Cu2Sc3GaO8 (R-3m) by GGA-PBE => volume of the conventional unit cell (hexagonal axes) 496.2 Å³, number of atoms in the cell 42, volume per atom 11.81 Å³